DFT results

[a dielectric-dependent hybrid with spin–orbit coupling] junction between Ba₀.₅Ca₀.₅SnO₃ and Sr₀.₅Pb₀.₅HfO₃, pseudomorphic on Ba₀.₅Ca₀.₅SnO₃(001) (remark: this method failed a lab check: barrier for electrons): CBO (Sr₀.₅Pb₀.₅HfO₃ relative to Ba₀.₅Ca₀.₅SnO₃) = 1.731 eV
[r2SCAN+U] trigonal CoLaO₆Tc [P312]: me* in the ab plane = 12 m_e, me*[001] = 5.3 m_e
[r2SCAN+U] trigonal Co₂F₆Sr [P3̄1m]: strontium electric field gradient (Vzz) = -3.08 ×10²¹ V/m², EFG asymmetry parameter η at the Sr site = 0.00, modulus of the strontium nuclear quadrupole coupling e²Qq/h = 22.7 MHz, highest Sr NQR frequency = 3.78 MHz, cobalt electric field gradient (Vzz) = 9.66 ×10²¹ V/m², EFG asymmetry parameter η at the Co site = 0.00
[DFT (r2SCAN)] wurtzite OZn [P6₃mc], complex of N on the O site and Li on the Zn site (remark: the host may rearrange around Li_Zn–N_O(+2); Li_Zn probably holds its hole too weakly here; the host may rearrange around N_O(+3)): E_bind for (Li_{Zn}-N_{O})²⁺ formed from Li_{Zn}⁻ + N_{O}³⁺ (energy cost of separating the pair) = 2.19 eV
[DFT (r2SCAN)] trigonal N₂O₃Ti₄ [P3]: net magnetization = 0.01 μ_B/atom
[r2SCAN with spin–orbit coupling] rhombohedral AgInS₂ [R3̄m], free carriers (electrons) (remark: The undoped crystal's own electrons and holes change the coefficient by 10 μV/K or more up to 10¹⁹ per cm³ at 600 K and up to 10²⁰ at 900 K, and the second set's often at heavier doping and lower temperature too. Those values hang on the gap, and on giving electrons and holes the same relaxation time. r2SCAN usually makes a gap too narrow. HSE06 gives these bands a gap of 0.90 eV): S (300 K, doping 1e+18 cm⁻³) = -481 uV/K, S (300 K, doping 1e+19 cm⁻³) = -286 uV/K, S (300 K, doping 1e+20 cm⁻³) = -106 uV/K, S (300 K, doping 1e+21 cm⁻³) = -21 uV/K
[MACE-MPA-0 (machine-learned potential)] trigonal Au₂InPdSb [P3m1] (remark: doubtful: it relaxed to a cell whose proportions differ from the given one's by over 8%): lowest optical phonon frequency at Γ (imaginary shown as negative) = 54.82 1/cm
[r2SCAN+rVV10] orthorhombic C₂H₆KN₄O₄P [Fdd2]: phonon free energy Fph(50 K) = 184 meV/atom, phonon free energy Fph(100 K) = 183 meV/atom, phonon free energy Fph(200 K) = 176 meV/atom, phonon free energy Fph(298 K) = 165 meV/atom, phonon free energy Fph(600 K) = 109 meV/atom